Computed values

r2SCAN shifted to the HSE06 gap run on La2CuInS5 (Cmc2_1, No. 36) finished: calculated absorption edge offset above E_g = 0.49 eV, photon energy at which the direct absorption coefficient reaches 10 μm⁻¹ = 2.39 eV, α_dir(589 nm) = 6.3 per μm, ideal solar conversion efficiency of a 0.5 micron thick PV cell without phonon-assisted absorption = 19.0 %
r2SCAN+rVV10 run on Cs4IO5 (I4, No. 79) finished: net spin magnetic moment including spin–orbit interaction = 1.00 μB per formula unit